{"formula": "Zr3Bi2Sb", "sg": "Cmcm", "case": "-4.5% strain applied along the [010] axis", "xc": "DFT-r2SCAN", "longest Bi bond length in the first coordination shell [angstrom]": 3.285, "mean lateral strain ε_lat [%]": 1.108}